At the r²SCAN level, Hf3TaAl2C2 (space group P3m1, no. 156) shows a bulk modulus B of 159 GPa. At the HSE level, the point defect Te_Cd in ordered Mg0.5Cd0.5Te (space group R3m, no. 160) shows a (+2/+1) CTL above the VBM of 0.28 eV, a (+2/+1) CTL below the CBM of 1.94 eV, a (+1/0) CTL above the VBM of 0.58 eV, a (+1/0) CTL below the CBM of 1.64 eV, a (0/-2) CTL above the VBM of 1.59 eV and a (0/-2) CTL below the CBM of 0.63 eV. At the r2SCAN+rVV10 with HSE06 band edges level, the point defect Pr_Cd in CdInSbTe (space group R3m, no. 160) (Δμ at the growth limit of lowest defect ΔH_f) shows a formation energy at the VBM for charge state +1 of 1.09 eV and a formation energy at the VBM for charge state 0 of 1.91 eV. According to PET-OMat-S (machine-learned potential), ordered Mg0.2Cd0.4Zn0.4S (space group Imm2, no. 44) ((001) plane strained biaxially by +0.5%) has a strain energy E_s of 0.226 meV atom⁻¹ and an average in-plane normal stress (+ tensile, − compressive) of 0.313 GPa. At the r²SCAN level, La2Au3Al4Ge (space group P-4m2, no. 115) (under uniaxial strain of -3% in the [100] direction) shows a lattice constant c of 10.53 Å, a ρ_calc of 8.515 g/cm3, an average nearest-neighbour interatomic distance of 2.706 Å, a minimum distance from Au to its nearest neighbors of 2.505 Å, a maximum distance from Au to its first-shell neighbors of 2.620 Å and a mean strain normal to the load axis of 0.988 %. According to r2SCAN+rVV10, BiAs3O6 (space group P4_332, no. 212) has an E_f of -1.32 eV/atom. At the r²SCAN level, the point defect O_i in Fe21Al2B6 (space group Fm-3m, no. 225) shows an interstitial oxygen binding energy of 1.69 eV, a ΔV on adding one O atom of 8.9 Å³ and a Δμ_tot of the cell upon incorporation of a single O atom of 2.04 μ_B. According to r²SCAN, NaHg2O2Cl (space group P6_222, no. 180) has a zz component of the Na electric-field-gradient tensor in its principal axis system of 1.66 ×10²¹ V/m², a Na quadrupolar asymmetry parameter η_Q of 0.08, an abs(C_Q) for Na of 4.17 MHz, a maximum sodium nuclear quadrupole resonance (NQR) frequency of 2.09 MHz, a zz component of the O electric-field-gradient tensor in its principal axis system of -13.3 ×10²¹ V/m² and an O quadrupolar asymmetry parameter η_Q of 0.55.